Tl2(SeH)Cl (space group P21/m) was studied in r2SCAN+rVV10, where its unit cell volume (10 atoms) equals 258.3 Å³. Within DFT (r2SCAN), haydeeite (Cu₃Mg(OH)₆Cl₂) is found to have a unit cell volume (18 atoms) of 193.0 Å³. Within DFT (r2SCAN), Nb₂Mn₄Si₅ (space group #72) is found to have a unit cell volume (Z = 4) of 582.6 Å³. Within DFT-PBEsol, Ta₃NbC₄ (space group #221) is found to have a conventional cell volume of 87.70 Å³, a number of atoms in the cell of 8 and a volume per atom of 10.96 Å³. TeSe (space group C2) was studied in PBE+D3, where its cell volume V (12 atoms) equals 355.3 Å³. Within r2SCAN+D3(BJ), Ca₂SnO₄ (space group #70) is found to have a conventional cell volume of 851.8 Å³, a number of atoms in the cell of 56 and a volume per atom of 15.21 Å³. Within hybrid DFT (HSE06), Na4UO5 (space group I4/m) is found to have a conventional cell volume (Z = 2) of 264.6 Å³. PbZnO2 (space group P4mm) was studied in r2SCAN+rVV10, where its volume of the conventional unit cell equals 64.38 Å³, its number of formula units Z equals 1 and its volume per atom equals 16.10 Å³.